a-S-Te-Ge-As (29.6 at.% Te, 14 at.% Ge and 10 at.% As, balance S)
functional: r²SCAN+D3
remark: a learned potential made the glass
calculated energy gap excluding band tails: 1.498 eV